First-principles data

VNiP (#62)
functional: DFT-r2SCAN
distance to the convex hull: 0.0 meV/atom
cohesion energy: 5.07 eV/atom
DOS at the Fermi level: 0.50 per eV per atom
bare Sommerfeld coefficient: 3.51 mJ/(mol K²)
ρ_calc: 6.67 g/cm^3